First-principles data

SbSiSe3 (R-3) | r2SCAN+rVV10 | rms displacement of Sb along c at 298 K: 0.168 Å | u_rms,⊥c(Sb, 298 K): 0.119 Å | rms displacement of Si along c at 298 K: 0.129 Å | u_rms,⊥c(Si, 298 K): 0.108 Å | rms displacement of Se along c at 298 K: 0.137 Å | u_rms,⊥c(Se, 298 K): 0.120 Å
ordered Sc2Ga0.5Al0.5N (P-6m2) | r²SCAN | ωp: 4.14 eV | root-mean-square Fermi velocity: 4.41 ×10⁵ m/s | ρλ: 13.6 ×10⁻¹⁶ Ω m² | smallest intraband plasma frequency: 1.80 eV | ωp,max: 4.90 eV | ρ0λ along the best axis: 9.83 ×10⁻¹⁶ Ω m²
AgCuVO4 (I-4), at 300 K | r²SCAN | phonon thermal conductivity in the a direction inside one 100 nm grain: 2.0 W/mK | b-axis lattice thermal conductivity of a single 100 nm grain: 2.0 W/mK | c-axis lattice thermal conductivity of a single 100 nm grain: 0.63 W/mK
Sr2Rh4InAs3 (P-4m2) | r²SCAN | modulus of elasticity in shear: 43.8 GPa | tensile modulus: 117 GPa | lateral contraction ratio ν: 0.33 | calculated density: 7.98 g/cc | hydrostatic bulk modulus: 115 GPa | elastic anisotropy (universal index): 0.21
ZrTa2P (Cmcm) | r²SCAN | mean Zr Bader volume: 14.8 Å^3 | mean Ta Bader volume: 18.4 Å^3 | mean P Bader volume: 18.3 Å^3
Mg2Y2Rh4SnSi3 (C2/m), P-1 order with 46% unlike pairs | r²SCAN | calculated band-gap energy: 0.00 eV
CeGdCu2O2S2 (P4mm) | r2SCAN shifted to the HSE06 gap | calculated onset–gap separation (E_onset − E_gap): 0.19 eV | photon energy hν at the 10 per micron onset of direct absorption: 4.51 eV | direct-transition absorption coefficient α(589 nm): 0.00 per μm | photovoltaic efficiency limit of a 0.5 μm film from direct optical transitions: 7.1 %
Ca2Pd2Ge (Fdd2), mobile electrons | r2SCAN with spin–orbit coupling (remark: The undoped crystal's own electrons and holes change the coefficient by 10 μV/K or more up to 10²¹ per cm³ at 300 K, up to 10²¹ at 600 K and up to 10²¹ at 900 K, and the second set's often at heavier doping and lower temperature too. Those values hang on the overlap, and on giving electrons and holes the same relaxation time. HSE06 gives these bands no gap) | S (300 K, doping 1e+18 cm⁻³): -12 μV K⁻¹ | S (300 K, doping 1e+19 cm⁻³): -12 μV K⁻¹ | S (300 K, doping 1e+20 cm⁻³): -15 μV K⁻¹ | S (300 K, doping 1e+21 cm⁻³): -26 μV K⁻¹
Sc2Rh4Ga3 (C2/m) | r²SCAN | V/N: 15.1 Å³/atom
TlNiO3 (Pnma) | r2SCAN+U | small-sphere absorption in water over the 400–700 nm range: 16 μm²/μm³ | small-sphere absorption in water over the 700–1350 nm range: 12 μm²/μm³
ordered Sn0.5Ge0.5SiC (Pmm2), 2 + 2 superlattice | PET-OMat-S (machine-learned potential) | isotropic shear modulus μ (Hill approximation): 42.36 GPa | Young's modulus (Voigt–Reuss–Hill average): 112.8 GPa | ν (Hill average): 0.331 | speed of sound (longitudinal, polycrystalline): 5.902 km s⁻¹ | transverse elastic wave velocity in the polycrystal: 2.964 km s⁻¹ | θD from the mean sound velocity: 396.2 K
Sr3Si2As4 (C2/c) | the RPA on formation and cohesion (on r2SCAN's orbitals) | E_f (RPA): -0.95 eV atom⁻¹